| formula | symmetry | system | theory | remark | result |
|---|---|---|---|---|---|
| titanium tungsten chromium nitride (TiW2CrN2) | P4mm, No. 99 | - | DFT (PBEsol) | - | B_0 329 GPa |
| intermetallic Pd3In | Pm-3m, No. 221 | uniaxial strain ε = +2% along [001] | r2SCAN meta-GGA | without LO-TO splitting | highest Γ-point phonon frequency 196 cm⁻¹ |
| intermetallic LaZr2Ga2 | I4/mmm, No. 139 | - | r2SCAN meta-GGA | - | mean density of states in a window of roughly ±0.4 eV centred on E_F 1.073 states/eV per atom |
| KBe4SbO7 | P63mc | - | r2SCAN meta-GGA | - | average Bader volume per K atom 14.2 Å³; average Bader volume per Be atom 1.4 Å³; average Bader volume per Sb atom 8.7 Å³; average Bader volume per O atom 12.5 Å³ |
| manganese indium fluoride (MnInF6) | P-1, No. 2 | - | r²SCAN+U | - | conduction-band effective mass 5.20 m_0 |
| CsKSiSe2S | C2/m, No. 12 | - | r²SCAN+rVV10 | - | atomic volume 32.0 Å^3/atom |
| copper aluminum tin sulfide (CuAlSnS4) | Imma, No. 74 | - | r2SCAN meta-GGA | - | calculated bandgap energy 0.86 eV |
| strontium cerium neptunium nitride (Sr3CeNp2N6) | C2/m, No. 12 | - | r2SCAN meta-GGA | - | E_form -1.39 eV per atom |
| lithium rhodium oxide (LiRh3O6) | Cm, No. 8 | - | r2SCAN meta-GGA | - | shear elastic modulus 65 GPa; Young's modulus (Y) 170 GPa |
| alpha-zirconium tungstate | - | - | MS2 | - | E_form -2.47 eV per atom |
| intermetallic Sc2CoPb | P4/mmm, No. 123 | - | HSE06 hybrid DFT | - | calculated bandgap energy 0.00 eV |
| rubidium thallium neptunium fluoride (Rb2TlNpF8) | I-4m2, No. 119 | - | r²SCAN+U | - | average Rb Bader charge 0.92 e; average Tl Bader charge 0.93 e; average Np Bader charge 3.07 e; average F Bader charge -0.73 e |
| zinc nitride (ZnN6) | P21/c, No. 14 | biaxially strained by +2% in the (001) plane | r²SCAN+D3(BJ) | - | lowest zone-centre optic mode frequency (negative when imaginary) 28.95 cm⁻¹ |
| intermetallic TaMo6 | I4/mmm, No. 139 | - | r2SCAN meta-GGA | - | imaginary part of the interband dielectric function at 0.5 eV 159; imaginary part of the interband dielectric function at 0.75 eV 57; imaginary part of the interband dielectric function at 1 eV 31; imaginary part of the interband dielectric function at 1.25 eV 31; imaginary part of the interband dielectric function at 1.5 eV 34; imaginary part of the interband dielectric function at 2 eV 30 |
| intermetallic Mg3Ag4Al2 | C2/m, No. 12 | - | r2SCAN meta-GGA | - | silver 4d density of states at the Fermi energy per eV per silver atom 0.031; aluminum 3p density of states at the Fermi energy per eV per aluminum atom 0.35 |
| intermetallic CaNi2InZn2 | P-3m1, No. 164 | - | vdW-DF2 | - | lowest zone-centre optic mode frequency (negative when imaginary) 56.19 cm⁻¹ |